1. CsNaMgO<sub>2</sub> (C2/c), (001)-oriented surface, slab thickness = 9.7 Å: HSE06 surface ionisation energy 3.89 eV